DFT results

Q: What does r2SCAN+U give for Ti2NbO6 (P-31m)?
A: The E_f is -3.12 eV atom⁻¹.

Q: What does r2SCAN+rVV10 with HSE06 band edges give for a TaN(10-10) [P-6m2] contact to AgInS2(110), fit 3 (remark: this method failed a lab check: a barrier's change between two metals on one substrate)?
A: The Schottky barrier to the conduction band is 0.945 eV and the Schottky barrier to the valence band is 0.509 eV.

Task: estimate the r2SCAN+rVV10 result for Ra2Cu2NpSe5 (C2/m).
Answer: DOS-weighted average of E − E_VBM over occupied Se 4p states -2.73 eV

Task: estimate the r²SCAN result for Sc6SiS4 (Cmcm).
Answer: width of the hyperbolic region 0.00 eV and average interband contribution to Im(ε) in the 800–2500 nm range 32

Q: What does MS-PBEl give for Ti5Co6Ni (Immm) (under 3 GPa pressure)?
A: The D(E) averaged from about 0.4 eV below to about 0.4 eV above EF is 0.730 states/eV per atom.

Q: What does r2SCAN+rVV10 shifted to the HSE06 gap give for C11H13BrO (P21)?
A: The refractive index extrapolated to infinite wavelength is 1.73, the electronic dielectric constant is 3.01, the n at 589 nm is 1.77, the zero-frequency electronic birefringence Δn(0) is 0.240, the birefringence value (Δn) at λ = 589 nm is 0.269 and the Abbe's number is 28.

Task: estimate the HSE06+D3(BJ) result for P substituting for S (site 6 of 8) in HfTi2SnS8 (P3m1) (1 in 24) (remark: doubtful).
Answer: substitutional energy 2.60 eV

Q: What does r2SCAN+rVV10 give for P21/m Ir4Si5(10-1) on Fm-3m Al(111)?
A: The W_sep is 2.67 J/m^2, the minimum atom–atom distance between film and substrate is 2.46 angstrom and the contact potential difference is 0.52 eV.

Q: What does r²SCAN give for BaLaThSc2Si2S (P4/nmm) (remark: the magnetic order is undecided)?
A: The net magnetization is 0.00 Bohr magnetons per atom.

Task: estimate the r²SCAN result for a (1 0 3)-oriented surface of ErCu2Si2 (I4/mmm) (Cu-terminated, with Si beneath).
Answer: perpendicular relaxation of the outermost copper atoms away from the slab's central plane -0.31 angstrom

Q: What does r²SCAN give for VOF3 (P21/c)?
A: The average ion-clamped dielectric constant is 2.60, the average static dielectric constant is 4.8, the average polar optical phonon (POP) energy is 52 meV and the average phonon energy is 46 meV.

Task: estimate the r²SCAN result for BaHfN2 (I-42d).
Answer: cell volume per atom 19.1 A^3/atom

Task: estimate the r2SCAN+U result for CoPdIrO6 (P-31c).
Answer: saturation magnetisation μ_0M_s 0.001 T and Fermi-level spin polarization -19 %

Task: estimate the DD-RSH-CAM result for Mn replacing In (Mn_{In}) in InSb2S4Cl (C2/m).
Answer: acceptor ionization energy (0/−) 0.25 eV and trap depth Ec − Et (0/−) 2.06 eV

Task: estimate the r²SCAN result for spinel CdRh2O4.
Answer: energy above the hull (EAH) 0.0 meV per atom, E_coh per atom 4.38 eV atom⁻¹ and volumetric mass density 7.46 g cm⁻³

Q: What does r2SCAN+rVV10 give for Sr3PbTe4 (Pm-3m)?
A: The cell volume per atom is 36.5 A^3/atom.